DFT results

intermetallic NbCu$_{3}$ (Pmmn, orthorhombic) | DFT (r2SCAN) | volume-normalized absorption cross section of a small nanosphere in water (400–700 nm) 14 μm²/μm³ | volume-normalized absorption cross section of a small nanosphere in water (700–1350 nm) 4.4 μm²/μm³
CaPt$_{2}$BP (I4mm, tetragonal), on the lattice of CaCo2BP | DFT-PBEsol | theoretical band gap 0.00 eV